Calculated properties

Calculations on Co$_{23}$B$_6$ in #225 (T = 300 K) with r²SCAN (remark: metallic, and in good metals electrons carry most of the heat; the lattice part leaves out scattering by electrons, so may be too high) yield a PBEsol Wiedemann-Franz electronic thermal conductivity κ$_{el}$ at 300 K of 29 W m⁻¹ K⁻¹, a κ$_{lat}$ of 6.4 W m⁻¹ K⁻¹, a κ$_L$ (isotopically pure) of 6.4 W m⁻¹ K⁻¹, a phonon thermal conductivity for a grain size of 100 nm of 4.5 W m⁻¹ K⁻¹, a lattice thermal diffusivity of 1.7 mm²/s, an isochoric heat capacity per unit volume of 3.66 MJ/(m³ K) and a heat-capacity-weighted anharmonic linewidth (% of frequency) of 0.89.

Calculations on CaCu5-type YCu$_5$ with r²SCAN (remark: metallic, and in good metals electrons carry most of the heat) yield a Wiedemann–Franz estimate of κ$_e$ at T = 300 K of 85 W m⁻¹ K⁻¹, a Pugh's ductility index (B/G) of 2.61, a speed of longitudinal sound waves of 4.91 km/s, a shear wave velocity of 2.47 km/s, a Debye-averaged speed of sound of 2.77 km/s, a Debye characteristic temperature of 338 K and a glass limit of κ$_{lat}$ of 0.92 W m⁻¹ K⁻¹.

Calculations on Sc$_4$N$_3$ in #166 with r²SCAN (remark: metallic, and in good metals electrons carry most of the heat) yield a PBEsol Wiedemann-Franz electronic thermal conductivity κ$_{el}$ at 300 K of 41 W m⁻¹ K⁻¹, a Pugh's ductility index (B/G) of 1.63, a speed of longitudinal sound waves of 8.15 km/s, a shear wave velocity of 4.74 km/s, a Debye-averaged speed of sound of 5.25 km/s, a Debye characteristic temperature of 659 K and a glass limit of κ$_{lat}$ of 1.7 W m⁻¹ K⁻¹.

Calculations on NiRh$_4$Zn$_5$ in #123 with r²SCAN (remark: metallic, and in good metals electrons carry most of the heat) yield a Wiedemann–Franz estimate of κ$_e$ at T = 300 K of 130 W m⁻¹ K⁻¹, a Pugh's ductility index (B/G) of 2.33, a speed of longitudinal sound waves of 5.42 km/s, a shear wave velocity of 2.83 km/s, a Debye-averaged speed of sound of 3.17 km/s, a Debye characteristic temperature of 401 K and a glass limit of κ$_{lat}$ of 1.1 W m⁻¹ K⁻¹.

Calculations on RhGa$_5$ in #140 with r²SCAN (remark: metallic, and in good metals electrons carry most of the heat) yield a Wiedemann–Franz estimate of κ$_e$ at T = 300 K of 11 W m⁻¹ K⁻¹, a Pugh's ductility index (B/G) of 3.00, a speed of longitudinal sound waves of 4.32 km/s, a shear wave velocity of 2.08 km/s, a Debye-averaged speed of sound of 2.33 km/s, a Debye characteristic temperature of 272 K and a glass limit of κ$_{lat}$ of 0.72 W m⁻¹ K⁻¹.

With r²SCAN, we obtain for YCu$_2$Al$_3$ in #191 (remark: metallic, and in good metals electrons carry most of the heat) a Wiedemann–Franz estimate of κ$_e$ at T = 300 K of 51 W m⁻¹ K⁻¹, a Pugh's ductility index (B/G) of 1.38, a speed of longitudinal sound waves of 6.53 km/s, a shear wave velocity of 3.96 km/s, a Debye-averaged speed of sound of 4.38 km/s, a Debye characteristic temperature of 513 K and a glass limit of κ$_{lat}$ of 1.2 W m⁻¹ K⁻¹.

Calculations on Sc4Ga2CN in P-3m1 with r²SCAN (remark: metallic, and in good metals electrons carry most of the heat) yield a PBEsol Wiedemann-Franz electronic thermal conductivity κ$_{el}$ at 300 K of 7.9 W m⁻¹ K⁻¹, a Pugh's ductility index (B/G) of 1.45, a speed of longitudinal sound waves of 6.82 km/s, a shear wave velocity of 4.09 km/s, a Debye-averaged speed of sound of 4.53 km/s, a Debye characteristic temperature of 530 K and a glass limit of κ$_{lat}$ of 1.3 W m⁻¹ K⁻¹.

With r²SCAN+rVV10, we obtain for LaPdSb$_2$ in #129 (remark: metallic, and in good metals electrons carry most of the heat) a Wiedemann–Franz estimate of the electron thermal conductivity in r2SCAN at 300 K of 7.6 W m⁻¹ K⁻¹, a Pugh's ductility index (B/G) of 2.36, a speed of longitudinal sound waves of 3.76 km/s, a shear wave velocity of 1.96 km/s, a Debye-averaged speed of sound of 2.19 km/s, a Debye characteristic temperature of 221 K and a glass limit of κ$_{lat}$ of 0.49 W m⁻¹ K⁻¹.

With r²SCAN, we obtain for TiTaAl in #194 (remark: metallic, and in good metals electrons carry most of the heat) a Wiedemann–Franz estimate of κ$_e$ at T = 300 K of 23 W m⁻¹ K⁻¹, a Pugh's ductility index (B/G) of 1.66, a speed of longitudinal sound waves of 5.74 km/s, a shear wave velocity of 3.32 km/s, a Debye-averaged speed of sound of 3.69 km/s, a Debye characteristic temperature of 431 K and a glass limit of κ$_{lat}$ of 1.1 W m⁻¹ K⁻¹.

Calculations on Nb$_2$Co in #140 with r²SCAN (remark: metallic, and in good metals electrons carry most of the heat) yield a Wiedemann–Franz estimate of κ$_e$ at T = 300 K of 16 W m⁻¹ K⁻¹, a Pugh's ductility index (B/G) of 3.13, a speed of longitudinal sound waves of 5.83 km/s, a shear wave velocity of 2.76 km/s, a Debye-averaged speed of sound of 3.10 km/s, a Debye characteristic temperature of 372 K and a glass limit of κ$_{lat}$ of 1.0 W m⁻¹ K⁻¹.

Calculations on TaPt$_3$ in #59 (T = 300 K) with r²SCAN (remark: metallic, and in good metals electrons carry most of the heat; the lattice part leaves out scattering by electrons, so may be too high) yield a Wiedemann–Franz estimate of κ$_e$ at T = 300 K of 22 W m⁻¹ K⁻¹, a lattice contribution to the thermal conductivity parallel to a of 6.5 W m⁻¹ K⁻¹, a lattice contribution to the b-axis thermal conductivity of 6.7 W m⁻¹ K⁻¹ and a lattice thermal conductivity along the c axis of 5.5 W m⁻¹ K⁻¹.

Calculations on GdRu2Si2 in I4/mmm with r²SCAN (remark: metallic, and in good metals electrons carry most of the heat) yield a PBEsol Wiedemann-Franz electronic thermal conductivity κ$_{el}$ at 300 K of 46 W m⁻¹ K⁻¹, a Pugh's ductility index (B/G) of 1.79, a speed of longitudinal sound waves of 5.73 km/s, a shear wave velocity of 3.24 km/s, a Debye-averaged speed of sound of 3.61 km/s, a Debye characteristic temperature of 420 K and a glass limit of κ$_{lat}$ of 1.0 W m⁻¹ K⁻¹.

With r²SCAN, we obtain for CrB-type scandium monosilicide in #63 (remark: metallic, and in good metals electrons carry most of the heat) a Wiedemann–Franz estimate of κ$_e$ at T = 300 K of 41 W m⁻¹ K⁻¹, a Pugh's ductility index (B/G) of 1.41, a speed of longitudinal sound waves of 7.89 km/s, a shear wave velocity of 4.76 km/s, a Debye-averaged speed of sound of 5.26 km/s, a Debye characteristic temperature of 597 K and a glass limit of κ$_{lat}$ of 1.4 W m⁻¹ K⁻¹.

Calculations on C14 VBe$_2$ with r²SCAN (remark: metallic, and in good metals electrons carry most of the heat) yield a Wiedemann–Franz estimate of κ$_e$ at T = 300 K of 28 W m⁻¹ K⁻¹, a Pugh's ductility index (B/G) of 1.15, a speed of longitudinal sound waves of 9.21 km/s, a shear wave velocity of 5.85 km/s, a Debye-averaged speed of sound of 6.44 km/s, a Debye characteristic temperature of 899 K and a glass limit of κ$_{lat}$ of 2.6 W m⁻¹ K⁻¹.

Calculations on CsCl-type CaPd with r²SCAN (remark: metallic, and in good metals electrons carry most of the heat) yield a Wiedemann–Franz estimate of κ$_e$ at T = 300 K of 100 W m⁻¹ K⁻¹, a Pugh's ductility index (B/G) of 2.70, a speed of longitudinal sound waves of 4.02 km/s, a shear wave velocity of 2.00 km/s, a Debye-averaged speed of sound of 2.25 km/s, a Debye characteristic temperature of 241 K and a glass limit of κ$_{lat}$ of 0.58 W m⁻¹ K⁻¹.

With r²SCAN, we obtain for Nb$_5$Pd$_4$P$_4$ in #87 (remark: metallic, and in good metals electrons carry most of the heat) a Wiedemann–Franz estimate of κ$_e$ at T = 300 K of 10 W m⁻¹ K⁻¹, a Pugh's ductility index (B/G) of 2.60, a speed of longitudinal sound waves of 5.95 km/s, a shear wave velocity of 3.00 km/s, a Debye-averaged speed of sound of 3.37 km/s, a Debye characteristic temperature of 406 K and a glass limit of κ$_{lat}$ of 1.1 W m⁻¹ K⁻¹.